Computed values

Calculations on Co<sub>10</sub>Ta<sub>5</sub>V (space group Immm, no. 71) (+3% equibiaxial strain in (001)) with GGA-PBEsol yield a maximum first-shell bond length around vanadium of 2.527 Å and a relative change in the (001) interplanar spacing of -3.249 %.